Simulation summary

the strontium iridium silicide SrIr2Si2 (space group I4/mmm) was studied in DFT-r2SCAN, where its unit cell volume equals 178.5 Å³, its number of atoms in the cell equals 10 and its volume per atom equals 17.85 Å³.

Within SevenNet-0 (machine-learned potential), intermetallic ScCu5 (space group P6/mmm) is found to have a unit cell volume of 84.77 Å³ and a number of formula units Z of 1.

intermetallic Au2AgCoIn2 (space group P-4m2) was studied in r2SCAN+rVV10 (remark: not the ground state), where its unit cell volume (6 atoms) equals 123.8 Å³ and its volume per atom equals 20.63 Å³.

Sc6Ir5 (space group Immm) was studied in r2SCAN+SOC, where its unit cell volume equals 392.4 Å³, its number of formula units Z equals 2 and its volume per atom equals 17.83 Å³.

C6H3Cl3O (space group P21/c) was studied in r2SCAN+rVV10, where its unit cell volume (Z = 4) equals 688.5 Å³.

Cd3ZnTe4 (space group I-42m) was studied in HSE06+D3, where its unit cell volume (16 atoms) equals 509.6 Å³.

Within DFT-r2SCAN, Cd3Sc3Sb3SeS2 (space group Cm) is found to have a unit cell volume of 742.3 Å³ and a number of atoms in the cell of 24.

intermetallic LaIr2Ga9 (space group P6/mmm) was studied in DFT-r2SCAN, where its unit cell volume equals 221.3 Å³ and its number of formula units Z equals 1.

Within DFT-PBEsol, intermetallic LiAg2Al (space group Fm-3m) is found to have a unit cell volume (16 atoms) of 242.6 Å³.

Within rVV10, orthorhombic PdSe2 is found to have a unit cell volume of 254.3 Å³ and a number of atoms in the cell of 12.

Within CHGNet 0.3.0+D3(BJ) (machine-learned potential), the barium indium oxide Ba3In2O6 (space group I4/mmm) is found to have a unit cell volume of 388.5 Å³ and a number of atoms in the cell of 22.

Within r2SCAN+rVV10, PtSTe (space group P3m1) is found to have a unit cell volume of 62.96 Å³ and a number of atoms in the cell of 3.

Within DFT-r2SCAN, the barium aluminum carbide BaAl2C2 (space group Amm2) is found to have a unit cell volume of 163.3 Å³ and a number of formula units Z of 2.

Within DFT-PBEsol, Nb6Ni7 mu phase is found to have a unit cell volume (hexagonal axes) of 524.2 Å³ and a number of formula units Z of 3.

Within DFT-PBEsol, intermetallic AgPbBi (space group C2/m) is found to have a unit cell volume of 332.5 Å³ and a number of formula units Z of 4.

Within DFT-r2SCAN, intermetallic Ta2PtPd (space group Cmmm) is found to have a unit cell volume (8 atoms) of 128.7 Å³ and a volume per atom of 16.09 Å³.